Calculated properties

* hexagonal Ta4Ni3 [P6/mmm]: r2SCAN, from the Fermi surface mean plasma frequency 4.47 eV
* rhombohedral Ni4Ga3Ge [R3]: r2SCAN, from the Fermi surface mean plasma frequency 4.15 eV